Calculations on Pt13In9 with Al on 4 of 9 In sites with r²SCAN yield a relative volume of formation of -7.18 %, an enthalpy of formation from the elements of -0.701 eV/atom and an energy with respect to the most stable combination of other phases of 0.069 eV/atom.

Calculations on crystalline Pd2Ga with r²SCAN yield a relative volume of formation of -10.7 %, an enthalpy of formation from the elements of -189.3 kJ/mol, an energy with respect to the most stable combination of other phases of -10.2 kJ/mol, an E of 135 GPa, a bulk modulus of 165 GPa and a shear modulus of 49 GPa.

Calculations on In-substituted Cu6Sn5 (1 of 10 Sn sites) with r²SCAN yield a relative volume of formation of -6.05 %, an enthalpy of formation from the elements of -0.0459 eV/atom and an energy with respect to the most stable combination of other phases of 0.0023 eV/atom.

Calculations on Ni3Sn4 with Co substituted for 3 of the 9 Ni atoms and In for 1 of the 12 Sn atoms with r²SCAN yield a relative volume of formation of -11.6 %, an enthalpy of formation from the elements of -0.163 eV/atom and an energy with respect to the most stable combination of other phases of 0.0047 eV/atom.

With r²SCAN, we obtain for Cu10Sn3 with Pt on 6 of 20 Cu sites and Pb on 1 of 6 Sn sites (remark: it fails the test of stability) a relative volume of formation of -8.03 %, an enthalpy of formation from the elements of -0.175 eV/atom and an energy with respect to the most stable combination of other phases of 0.10 eV/atom.

With r²SCAN, we obtain for Sn-substituted NiGa (1 of 10 Ga sites) a relative volume of formation of -19.6 %, an enthalpy of formation from the elements of -0.312 eV/atom and an energy with respect to the most stable combination of other phases of 0.076 eV/atom.

With r²SCAN, we obtain for Pt-substituted Ni3Al (3 of 15 Ni sites) a relative volume of formation of -6.19 %, an enthalpy of formation from the elements of -0.517 eV/atom and an energy with respect to the most stable combination of other phases of -0.015 eV/atom.

Calculations on crystalline Cu3Sn with r²SCAN yield a relative volume of formation of -9.40 %, an enthalpy of formation from the elements of -0.76 kJ/mol and an energy with respect to the most stable combination of other phases of 9.24 kJ/mol.

With r²SCAN, we obtain for crystalline Cu9Ga4 a relative volume of formation of -9.95 %, an enthalpy of formation from the elements of -147 kJ/mol and an energy with respect to the most stable combination of other phases of -103 kJ/mol.

With r²SCAN, we obtain for In-substituted PdAl2 (6 of 14 Al sites) (remark: it fails the test of stability) a relative volume of formation of 3.08 %, an enthalpy of formation from the elements of -0.537 eV/atom and an energy with respect to the most stable combination of other phases of 0.101 eV/atom.

Calculations on crystalline Au2Al with r²SCAN yield a relative volume of formation of -3.06 %, an enthalpy of formation from the elements of -92.1 kJ/mol and an energy with respect to the most stable combination of other phases of -3.0 kJ/mol.

With r²SCAN, we obtain for Ag-substituted Ni3Al4 (10 of 24 Ni sites) (remark: it fails the test of stability) a relative volume of formation of -0.917 %, an enthalpy of formation from the elements of -0.350 eV/atom and an energy with respect to the most stable combination of other phases of 0.060 eV/atom.

Calculations on Cu3Al with Fe on 4 of 18 Cu sites and Ga on 1 of 6 Al sites with r²SCAN (remark: it fails the test of stability) yield a relative volume of formation of -4.44 %, an enthalpy of formation from the elements of -0.121 eV/atom and an energy with respect to the most stable combination of other phases of 0.064 eV/atom.

Calculations on NiSn with Co substituted for 3 of the 10 Ni atoms and Ga for 1 of the 10 Sn atoms with r²SCAN (remark: it fails the test of stability) yield a relative volume of formation of -9.87 %, an enthalpy of formation from the elements of -0.162 eV/atom and an energy with respect to the most stable combination of other phases of 0.056 eV/atom.

With r²SCAN, we obtain for crystalline Au9In4 a relative volume of formation of -6.54 %, an enthalpy of formation from the elements of -188.4 kJ/mol and an energy with respect to the most stable combination of other phases of 29.0 kJ/mol.

Calculations on Pt-substituted Cu9In4 (7 of 36 Cu sites) with r²SCAN (remark: it fails the test of stability) yield a relative volume of formation of -9.23 %, an enthalpy of formation from the elements of -0.166 eV/atom and an energy with respect to the most stable combination of other phases of 0.084 eV/atom.

With r²SCAN, we obtain for Pt-substituted CuAl (3 of 10 Cu sites) a relative volume of formation of 0.543 %, an enthalpy of formation from the elements of -0.520 eV/atom and an energy with respect to the most stable combination of other phases of 0.042 eV/atom.

With r²SCAN, we obtain for Sn-substituted Ni2In (4 of 8 In sites) a relative volume of formation of -15.0 %, an enthalpy of formation from the elements of -0.0849 eV/atom and an energy with respect to the most stable combination of other phases of 0.099 eV/atom.

With r²SCAN, we obtain for Ni2In with Zn substituted for 2 of the 16 Ni atoms and Sb for 2 of the 8 In atoms a relative volume of formation of -16.03 %, an enthalpy of formation from the elements of -0.0895 eV/atom and an energy with respect to the most stable combination of other phases of 0.1065 eV/atom.

With r²SCAN, we obtain for Bi-substituted PdAl2 (1 of 14 Al sites) (remark: it fails the test of stability) a relative volume of formation of 7.01 %, an enthalpy of formation from the elements of -0.576 eV/atom and an energy with respect to the most stable combination of other phases of 0.098 eV/atom.

With r²SCAN, we obtain for Au9In4 with Pt substituted for 4 of the 36 Au atoms and Zn for 3 of the 16 In atoms (remark: it fails the test of stability) a relative volume of formation of -5.13 %, an enthalpy of formation from the elements of -0.199 eV/atom and an energy with respect to the most stable combination of other phases of 0.031 eV/atom.

With r²SCAN, we obtain for Ni2In with Ag substituted for 6 of the 16 Ni atoms and Al for 2 of the 8 In atoms (remark: it fails the test of stability) a relative volume of formation of -10.77 %, an enthalpy of formation from the elements of -0.0750 eV/atom and an energy with respect to the most stable combination of other phases of 0.1648 eV/atom.

With r²SCAN, we obtain for Al-substituted AgIn2 (3 of 16 In sites) a relative volume of formation of -2.24 %, an enthalpy of formation from the elements of 0.00227 eV/atom and an energy with respect to the most stable combination of other phases of 0.041 eV/atom.

Calculations on PtAl with In on 5 of 12 Al sites with r²SCAN yield a relative volume of formation of -9.85 %, an enthalpy of formation from the elements of -0.8484 eV/atom and an energy with respect to the most stable combination of other phases of 0.0459 eV/atom.